DFT results

## BaRuZn<sub>3</sub> (Pm-3m)
DFT-r2SCAN results
states at the Fermi level: 0.35 per eV per atom